{"formula": "AuB", "sg": "I4/mmm", "xc": "r2SCAN", "remark": "without LO-TO splitting", "highest Γ-point phonon frequency [cm^-1]": 906}
{"formula": "Ti₈C₇N", "sg": "Fm3̄m", "xc": "r2SCAN", "net spin moment [μB per atom]": 0.00}